First-principles data

Crystal  Symmetry  Method  ρ0λ [10⁻¹⁶ Ω m²]  Resistivity–mean free path product along the most favorable axis [10⁻¹⁶ Ω m²]  Worst-axis ρλ product [10⁻¹⁶ Ω m²]  Charge-current spin polarization Pj (majority spin positive) [%]
tetragonal Au4Pd2Pr  I4/mmm  r2SCAN  16.5  13.9  25.8  0.00